crystal	space group	theory	result
TaWTiN3	No. 174	DFT (PBEsol)	unit cell volume (6 atoms) 63.38 Å³
BaNiCl6	No. 166	DFT (r2SCAN)	volume of the unit cell (hexagonal axes, 24 atoms) 585.6 Å³
Ag5In	No. 155	r2SCAN-L	cell volume (hexagonal axes) 331.3 Å³; number of atoms in the cell 18
orthorhombic InS	-	DFT (PBEsol)	conventional cell volume 184.3 Å³; number of formula units Z 4